Calculated properties

Compound	Symmetry	Method	Energy above the convex hull [meV/atom]	Atomisation energy per atom [eV per atom]	Density of states at the Fermi level [per eV per atom]	Band-structure Sommerfeld coefficient γ_band [mJ/(mol K²)]	Crystallographic density Dx [g/cc]	Formation energy with SOC [eV per atom]
Au4Ag3Pd2	C2/m	r2SCAN	2	3.50	0.28	5.85	14.56	-0.115